Calculated properties

Ni7Pt3 (space group Pmm2, no. 25) by r²SCAN → states at the Fermi level per eV per atom of its element (Ni 3d) 1.14, states at the Fermi level per eV per atom of its element (Pt 5d) 0.61
ScCu8 (space group I4/mmm, no. 139) by r²SCAN → states at the Fermi level per eV per atom of its element (Sc 3d) 0.75, states at the Fermi level per eV per atom of its element (Cu 3d) 0.095
Hf3Zr3FeGa2 (space group P-62m, no. 189) by r²SCAN → states at the Fermi level per eV per atom of its element (Hf 5d) 1.15, states at the Fermi level per eV per atom of its element (Zr 4d) 0.83, states at the Fermi level per eV per atom of its element (Fe 3d) 0.78, states at the Fermi level per eV per atom of its element (Ga 4s) 0.019, states at the Fermi level per eV per atom of its element (Ga 4p) 0.27
HoPdSn (space group P-62m, no. 189) by r²SCAN → states at the Fermi level per eV per atom of its element (Ho 5d) 0.39, states at the Fermi level per eV per atom of its element (Pd 4d) 0.13, states at the Fermi level per eV per atom of its element (Sn 5s) 0.033, states at the Fermi level per eV per atom of its element (Sn 5p) 0.24
Sr2Mg5As3N2 (space group I4/mmm, no. 139) by r²SCAN → states at the Fermi level per eV per atom of its element (Sr 4d) 0.14, states at the Fermi level per eV per atom of its element (As 4s) 0.002, states at the Fermi level per eV per atom of its element (As 4p) 0.87, states at the Fermi level per eV per atom of its element (N 2p) 0.53
Sc3Zn2In3 (space group P-62m, no. 189) by r²SCAN → states at the Fermi level per eV per atom of its element (Sc 3d) 1.14, states at the Fermi level per eV per atom of its element (Zn 3d) 0.020, states at the Fermi level per eV per atom of its element (In 5s) 0.022, states at the Fermi level per eV per atom of its element (In 5p) 0.25
Sr6Ag5Ga (space group Immm, no. 71) by r²SCAN → states at the Fermi level per eV per atom of its element (Sr 4d) 0.83, states at the Fermi level per eV per atom of its element (Ag 4d) 0.036, states at the Fermi level per eV per atom of its element (Ga 4s) 0.030, states at the Fermi level per eV per atom of its element (Ga 4p) 1.08
Ca2Pd4GeP3 (space group P-4m2, no. 115) by r²SCAN → states at the Fermi level per eV per atom of its element (Ca 3d) 0.29, states at the Fermi level per eV per atom of its element (Pd 4d) 0.40, states at the Fermi level per eV per atom of its element (Ge 4s) 0.14, states at the Fermi level per eV per atom of its element (Ge 4p) 0.34, states at the Fermi level per eV per atom of its element (P 3p) 0.58
Zr2VPtN (space group P4/mmm, no. 123) by r²SCAN → states at the Fermi level per eV per atom of its element (Zr 4d) 0.21, states at the Fermi level per eV per atom of its element (V 3d) 0.12, states at the Fermi level per eV per atom of its element (Pt 5d) 0.076, states at the Fermi level per eV per atom of its element (N 2p) 0.019
CoRh2Al8 (space group Immm, no. 71) by r²SCAN → states at the Fermi level per eV per atom of its element (Co 3d) 0.65, states at the Fermi level per eV per atom of its element (Rh 4d) 0.19, states at the Fermi level per eV per atom of its element (Al 3p) 0.17
Mn2Au3Al (space group Cmmm, no. 65) by r²SCAN → states at the Fermi level per eV per atom of its element (Mn 3d) 0.35, states at the Fermi level per eV per atom of its element (Au 5d) 0.066, states at the Fermi level per eV per atom of its element (Al 3p) 0.27
Os (space group P6_3/mmc, no. 194) by r²SCAN → states at the Fermi level per eV per atom of its element (Os 5d) 0.54